Computed values

PET-OMat-S (machine-learned potential) run on BiGeSbSe4 (I-4m2) finished: unit cell volume (14 atoms) = 388.6 Å³
PET-OMat-S (machine-learned potential) run on Ba5Mg (P4/mmm) finished: unit-cell volume (6 atoms) = 345.0 Å³
PET-MAD-S 1.6 (machine-learned potential) run on ordered Si1.5Ge0.5C (I-4m2) finished: unit cell volume = 157.4 Å³, number of atoms in the cell = 12
HSE12 run on Al6CoCu2Ru (P3m1) finished: unit cell volume = 144.6 Å³, number of formula units Z = 1